Task: estimate the DFT (LDA) result for La2Pt2BiSb (P-4m2).
Answer: unit cell volume 155.6 Å³ and number of formula units Z 1

Task: estimate the r2SCAN+SOC result for D019 Ti3Sn.
Answer: unit cell volume 142.6 Å³, number of atoms in the cell 8 and volume per atom 17.82 Å³

Q: What does PET-OMat-S (machine-learned potential) give for the Ba-Ru-Pd-Au compound Ba3RuPd4Au4 (P2)?
A: The cell volume V is 529.4 Å³, the number of atoms in the cell is 24 and the volume per atom is 22.06 Å³.

Q: What does DFT-PBE give for C (Fd-3m)?
A: The conventional cell volume (8 atoms) is 45.77 Å³.

Task: estimate the DFT-PBEsol result for Fe2Pd6Cu (Fmmm).
Answer: unit-cell volume (Z = 4) 493.0 Å³

Task: estimate the DFT (r2SCAN) result for the Ag-Zn-Al compound Ag4Zn2Al (I4/mmm).
Answer: unit cell volume (14 atoms) 241.3 Å³ and volume per atom 17.24 Å³

Task: estimate the PET-OMat-S+D3(BJ) (machine-learned potential) result for C4HClN2S2 (P21/c).
Answer: unit cell volume 657.6 Å³, number of atoms in the cell 40 and volume per atom 16.44 Å³

Q: What does SevenNet-l3i5 (machine-learned potential) give for sodium cadmium fluoride (Na3CdF6) (R3)?
A: The volume of the conventional unit cell (hexagonal axes, Z = 3) is 446.0 Å³.

Task: estimate the HSE06+D3 result for C6H17SbN2O5 (P-1).
Answer: unit cell volume (Z = 2) 534.6 Å³

Task: estimate the r2SCAN+rVV10 result for potassium tin telluride (K2SnTe5) (I4/mcm).
Answer: unit cell volume 1102 Å³ and number of formula units Z 4

Task: estimate the DFT-PBEsol result for the Ca-La-Cu compound CaLa2Cu (R-3m).
Answer: unit cell volume (hexagonal axes, 12 atoms) 380.4 Å³

Task: estimate the PET-OMat-S+D3(BJ) (machine-learned potential) result for MoSTe (R3m).
Answer: cell volume V (hexagonal axes, Z = 3) 180.7 Å³

Task: estimate the DFT-PBE result for tungsten boride (W5B21) (P63/m).
Answer: volume of the unit cell 446.2 Å³ and number of formula units Z 2

Q: What does r2SCAN+U give for YMnO2(BO3) (Pnna)?
A: The unit cell volume is 345.0 Å³ and the number of formula units Z is 4.

Q: What does DFT (LDA) give for cadmium aluminum indium oxide (Cd2Al3InO8) (R-3m)?
A: The cell volume V (hexagonal axes) is 462.9 Å³, the number of formula units Z is 3 and the volume per atom is 11.02 Å³.

Q: What does PET-OMat-S (machine-learned potential) give for CdZnSeTe (R3m)?
A: The unit cell volume (hexagonal axes) is 356.5 Å³ and the number of formula units Z is 3.

Q: What does r2SCAN+rVV10 give for GeBr2 (Cmce)?
A: The cell volume V (12 atoms) is 355.1 Å³.

Q: What does hybrid DFT (HSE06) give for CaBiMg28Cr2O32 (Cm)?
A: The volume of the conventional unit cell (Z = 2) is 1271 Å³.

Task: estimate the DFT-PBEsol result for plutonium antimonide (PuSb) (Fm-3m).
Answer: volume of the unit cell (Z = 4) 230.8 Å³

Task: estimate the GFN1-xTB (tight binding) result for Ge6O (P-31m) (remark: doubtful).
Answer: conventional cell volume (Z = 1) 128.3 Å³

Task: estimate the r2SCAN+D3(BJ) result for HfZrSnSe5Te (Cm).
Answer: unit-cell volume (18 atoms) 490.0 Å³

Q: What does DFT (r2SCAN) give for Th3Co2IrBe3 (P-62m)?
A: The unit cell volume (9 atoms) is 156.8 Å³.

Q: What does DFT-PBE give for lutetium fluoride (LuF3) (P-3m1)?
A: The cell volume is 55.23 Å³ and the number of formula units Z is 1.

Task: estimate the HSEsol result for beryllium zinc telluride (BeZnTe2) (Pmc21).
Answer: volume of the unit cell 198.3 Å³ and number of formula units Z 2